{"compound": "SnPtSe4", "space_group": "P-3m1", "method": "PBE+D3(BJ)", "cell volume [Å³]": 135.3, "number of formula units Z": 1}
{"compound": "L12 HfAl3", "space_group": "Pm-3m", "method": "DFT-LDA", "cell volume [Å³]": 65.18, "number of formula units Z": 1}
{"compound": "WPdPt", "space_group": "Cmcm, orthorhombic", "method": "EAM (force field)", "cell volume [Å³]": 194.4, "number of formula units Z": 4}
{"compound": "Cr3OsO8", "space_group": "C2/m", "method": "r²SCAN", "cell volume [Å³]": 238.3, "number of formula units Z": 2, "volume per atom [Å³]": 9.930}
{"compound": "MgSc₂GeO₆", "space_group": "R3̄, rhombohedral", "method": "r²SCAN", "cell volume (hexagonal axes) [Å³]": 318.3, "number of atoms in the cell": 30, "volume per atom [Å³]": 10.61}
{"compound": "In₃Al₃N₂Sb₄", "space_group": "P3m1, trigonal", "method": "MACE-MPA-0 (machine-learned potential)", "cell volume [Å³]": 307.2, "number of formula units Z": 1}
{"compound": "HgF2", "space_group": "Fm-3m", "method": "GGA-PBEsol", "cell volume [Å³]": 169.9, "number of atoms in the cell": 12}
{"compound": "NaNdS₂", "space_group": "R3̄m, rhombohedral", "method": "PET-OMat-S+D3(BJ) (machine-learned potential)", "cell volume (hexagonal axes) [Å³]": 282.4, "number of atoms in the cell": 12}
{"compound": "rock-salt LaTe", "space_group": "Fm-3m", "method": "PBEsol, at 300 K with vibrations, on the crystal relaxed again in that", "cell volume [Å³]": 263.6, "number of atoms in the cell": 8}
{"compound": "TaW2Ti", "space_group": "Pm", "method": "PET-OMAD-S (machine-learned potential)", "cell volume [Å³]": 64.53, "number of formula units Z": 1}
{"compound": "Hf2MoB6", "space_group": "P6/mmm", "method": "r²SCAN", "cell volume [Å³]": 85.50, "number of atoms in the cell": 9}
{"compound": "HfSSe", "space_group": "P3m1, trigonal", "method": "DFT-LDA", "cell volume (3 atoms) [Å³]": 66.61}
{"compound": "Ni3TeO6", "space_group": "R3", "method": "HSE", "cell volume (hexagonal axes, Z = 3) [Å³]": 311.4}
{"compound": "Ba2GaTaO6", "space_group": "Fm-3m", "method": "GGA-PBEsol", "cell volume [Å³]": 518.5, "number of atoms in the cell": 40, "volume per atom [Å³]": 12.96}
{"compound": "Na₂Ti₂OTe₂", "space_group": "I4/mmm, tetragonal", "method": "r²SCAN+rVV10", "cell volume (Z = 2) [Å³]": 285.9}
{"compound": "δ′-LiAl₃", "space_group": "Pm3̄m, cubic", "method": "PET-MAD-S 1.6 (machine-learned potential)", "cell volume [Å³]": 64.00, "number of formula units Z": 1}